First-principles data

CHGNet 0.3.0 (machine-learned potential) predicts that alpha-tungsten monoboride has a cell volume (16 atoms) of 169.1 Å³.